Compound & Space group & Method & Remark & Result \\
\hline
TmCuO2 & P63/mmc & r2SCAN meta-GGA & - & stabilisation energy of the self-trapped hole relative to the delocalised hole 0.08 eV; ε_STH − ε_VBM 0.76 eV \\
LiAl₂O₂N & Cmc2₁ & r2SCAN+rVV10 & - & stabilisation energy of the self-trapped hole relative to the delocalised hole 0.17 eV; ε_STH − ε_VBM 1.49 eV \\
TiGeO₄ & Cmmm & r2SCAN meta-GGA & - & stabilisation energy of the self-trapped hole relative to the delocalised hole 0.057 eV; ε_STH − ε_VBM 0.73 eV \\
X1-La₂SiO₅ & - & r2SCAN meta-GGA & - & stabilisation energy of the self-trapped hole relative to the delocalised hole 0.64 eV; ε_STH − ε_VBM 1.70 eV \\
Ga₄GeSb₂Se & I4̄2m & r2SCAN meta-GGA & no self-trapped carrier was found & stabilisation energy of the self-trapped hole relative to the delocalised hole 0.00 eV \\